First-principles data

Formula; Symmetry; Theory; Remark; Magnetic moment per formula unit [μB]
Mo3Cr5; Cmmm; r²SCAN; -; 0.39
half-Heusler BiPdLu; -; r²SCAN; -; 0.00
HfMnAu4; C2/m; LDA; -; 4.17
MnNi₃Y₂Ge₄; P-4m2; LDA; other calculations of this phase find no net moment; 1.88
Na2MoO4; Fddd; GGA-PBEsol; -; 0.00
MgFePd6; P4/mmm; r²SCAN; -; 4.70
rutile CrO2; P42/mnm; LDA; not the ground state; 0.00
NbLi₃S₄; I-43m; GGA-PBE; -; 0.00
Tc₂Ti₂SrBa₃O₁₂; Pn-3m; r²SCAN; -; 0.00
FeNi₂Co; P4/mmm; r²SCAN; -; 6.08
GaNd₃O₆; Cmc2₁; r²SCAN; 4f moments left out; 0.00
AmFr₂O₂F₄; C2/m; r²SCAN; -; 3.00